First-principles data

With r2SCAN+rVV10, we obtain for I4 La1 Rb1 in C2/c a magnitude of the La quadrupole coupling constant of 13.8 MHz and a position of the highest-frequency peak in the lanthanum NQR spectrum of 2.84 MHz. Calculations on Ba1 Pd3 Sn2 in P6mm with r²SCAN yield a magnitude of the Pd quadrupole coupling constant of 93.0 MHz, a position of the highest-frequency peak in the palladium NQR spectrum of 27.7 MHz, a Sn-site Vzz of -14.6 ×10²¹ V/m² and an EFG asymmetry parameter η at the Sn site of 0.00.